Simulation summary

orthorhombic barium orthosilicate (space group No. 62), interstitial Si
functional: HSE
zero-phonon line energy E_ZPL for capture of a hole by the defect with charge +1: 3.70 eV
reorganization energy for hole capture by the q = +1 defect: 1.64 eV
peak emission energy Eem for hole capture at charge +1 (if radiative): 2.06 eV
PL FWHM (300 K, hole capture, initial charge +1): 0.77 eV

cubic scandia, H at the O position
functional: r²SCAN with HSE06 band edges
zero-phonon line energy E_ZPL for capture of a hole by the defect with charge 0: 4.91 eV
average phonon energy for hole capture in charge state 0: 66 meV
peak emission energy Eem for hole capture at charge 0 (if radiative): 4.17 eV

ScAgP2Se6 (space group No. 163), Br at the Se position
functional: r²SCAN+rVV10 with HSE06 band edges
zero-phonon energy for electron capture at a centre of charge 0: 1.41 eV
Franck–Condon shift for electron capture at charge 0: 0.77 eV
mean phonon energy of the q → q − 1 electron-capture transition with q = 0: 20 meV
lower bound on the Huang–Rhys factor S for electron capture in charge state 0: 39.1
classical barrier for nonradiative electron capture in the 0 charge state: 0.14 eV
vertical emission energy for radiative electron capture by the 0 state: 0.65 eV

Ti2ZrPb3O9 (space group No. 8), N at the O position, 4b position, fractional coordinates 0.2, 0.25, -0.03
functional: r²SCAN with HSE06 band edges
zero-phonon energy for electron capture at a centre of charge 0: 2.65 eV